Crystal & Symmetry & Case & Method & Share of the lattice thermal conductivity that is tunnelling between modes at 300 K by the Boltzmann equation in a learned potential [%] & Share of the heat-carrying phonons' scattering that is by four-phonon collisions at 300 K by the Boltzmann equation in a learned potential [%] & Free path beyond which half of the heat is carried at 300 K by the Boltzmann equation in a learned potential [nm] & Lattice thermal conductivity along a at 300 K by the Boltzmann equation in a learned potential [W/(m K)] & Lattice thermal conductivity along b at 300 K by the Boltzmann equation in a learned potential [W/(m K)] & Lattice thermal conductivity along c at 300 K by the Boltzmann equation in a learned potential [W/(m K)] & lab value \\
\hline
tetragonal Cs2HgSnTe4 & I-42m, #121 & temperature: 300 & Boltzmann equation in PET-MAD, on a structure that the potential relaxed and DFT didn't & 11.89 & 13.3 & 10.9 & 0.41 & 0.41 & 0.86 & - \\
orthorhombic SrAl2Ge2 & Pnma, #62 & temperature: 300 & Boltzmann equation in PET-MAD, on a structure that the potential relaxed and DFT didn't & 4.26 & 13.8 & 18.9 & 2.71 & 5.58 & 2.29 & - \\
CaO & Fm-3m & temperature: 300 & Boltzmann equation in PET-OMat, on a structure that the potential relaxed and DFT didn't & 0.82 & 11.3 & 26.5 & 20.80 & 20.80 & 20.80 & CaO (rock salt, Fm-3m): thermal conductivity 29 W/(m K) (293 K) \\
orthorhombic Ag2GeTe3 & Cmc21, #36 & temperature: 300 & Boltzmann equation in PET-MAD, on a structure that the potential relaxed and DFT didn't & 12.67 & 21.6 & 28.7 & 0.62 & 0.77 & 0.71 & - \\